## AgGa(SeO4)2 (C2/m), at 300 K
r²SCAN results
κ<sub>L</sub> along a in a single 100 nm grain: 0.90 W m⁻¹ K⁻¹
lattice contribution to the thermal conductivity along b within one grain of size 100 nm: 2.0 W m⁻¹ K⁻¹
κ<sub>L</sub> ∥ c (within one 100 nm grain): 0.68 W m⁻¹ K⁻¹

## CaNbSbO<sub>6</sub> (P-31c), at 300 K
r²SCAN results
κ<sub>L</sub> along a in a single 100 nm grain: 5.2 W m⁻¹ K⁻¹
lattice contribution to the thermal conductivity along b within one grain of size 100 nm: 5.2 W m⁻¹ K⁻¹
κ<sub>L</sub> ∥ c (within one 100 nm grain): 2.5 W m⁻¹ K⁻¹

## CuIrSiS4 (Imma), at 600 K
r²SCAN results
κ<sub>L</sub> along a in a single 100 nm grain: 4.4 W m⁻¹ K⁻¹
lattice contribution to the thermal conductivity along b within one grain of size 100 nm: 4.7 W m⁻¹ K⁻¹
κ<sub>L</sub> ∥ c (within one 100 nm grain): 3.9 W m⁻¹ K⁻¹

## LaAlSe<sub>2</sub> (Pm), at 600 K
r²SCAN results
κ<sub>L</sub> along a in a single 100 nm grain: 2.0 W m⁻¹ K⁻¹
lattice contribution to the thermal conductivity along b within one grain of size 100 nm: 2.7 W m⁻¹ K⁻¹
κ<sub>L</sub> ∥ c (within one 100 nm grain): 2.1 W m⁻¹ K⁻¹

## Ba<sub>3</sub>NiSb<sub>2</sub>O<sub>9</sub> (P6<sub>3</sub>/mmc), at 300 K
r²SCAN+U results
κ<sub>L</sub> along a in a single 100 nm grain: 2.1 W m⁻¹ K⁻¹
lattice contribution to the thermal conductivity along b within one grain of size 100 nm: 2.1 W m⁻¹ K⁻¹
κ<sub>L</sub> ∥ c (within one 100 nm grain): 2.0 W m⁻¹ K⁻¹

## FeB<sub>2</sub> (Pnma), at 600 K
r²SCAN results
κ<sub>L</sub> along a in a single 100 nm grain: 14 W m⁻¹ K⁻¹
lattice contribution to the thermal conductivity along b within one grain of size 100 nm: 16 W m⁻¹ K⁻¹
κ<sub>L</sub> ∥ c (within one 100 nm grain): 15 W m⁻¹ K⁻¹

## LaScS<sub>3</sub> (Pnma), at 600 K
r²SCAN results
κ<sub>L</sub> along a in a single 100 nm grain: 1.2 W m⁻¹ K⁻¹
lattice contribution to the thermal conductivity along b within one grain of size 100 nm: 1.2 W m⁻¹ K⁻¹
κ<sub>L</sub> ∥ c (within one 100 nm grain): 1.0 W m⁻¹ K⁻¹

## CuTeSeCl (P2<sub>1</sub>/c), at 300 K
r²SCAN+rVV10 results
κ<sub>L</sub> along a in a single 100 nm grain: 1.2 W m⁻¹ K⁻¹
lattice contribution to the thermal conductivity along b within one grain of size 100 nm: 1.1 W m⁻¹ K⁻¹
κ<sub>L</sub> ∥ c (within one 100 nm grain): 0.67 W m⁻¹ K⁻¹

## La₂NTeF (I4̄m2), at a temperature of 600 K
r²SCAN results
κ<sub>L</sub> along a in a single 100 nm grain: 2.1 W m⁻¹ K⁻¹
lattice contribution to the thermal conductivity along b within one grain of size 100 nm: 2.1 W m⁻¹ K⁻¹
κ<sub>L</sub> ∥ c (within one 100 nm grain): 0.77 W m⁻¹ K⁻¹

## LaMg3Sb3 (R-3), at 600 K
r²SCAN+rVV10 results
κ<sub>L</sub> along a in a single 100 nm grain: 1.1 W m⁻¹ K⁻¹
lattice contribution to the thermal conductivity along b within one grain of size 100 nm: 1.1 W m⁻¹ K⁻¹
κ<sub>L</sub> ∥ c (within one 100 nm grain): 1.4 W m⁻¹ K⁻¹

## rhombohedral FeF3 (R-3c), at 600 K
r²SCAN+U results
κ<sub>L</sub> along a in a single 100 nm grain: 2.7 W m⁻¹ K⁻¹
lattice contribution to the thermal conductivity along b within one grain of size 100 nm: 2.7 W m⁻¹ K⁻¹
κ<sub>L</sub> ∥ c (within one 100 nm grain): 3.6 W m⁻¹ K⁻¹

## YZnAsO (P4/nmm), at 600 K
r²SCAN results
κ<sub>L</sub> along a in a single 100 nm grain: 2.9 W m⁻¹ K⁻¹
lattice contribution to the thermal conductivity along b within one grain of size 100 nm: 2.9 W m⁻¹ K⁻¹
κ<sub>L</sub> ∥ c (within one 100 nm grain): 0.94 W m⁻¹ K⁻¹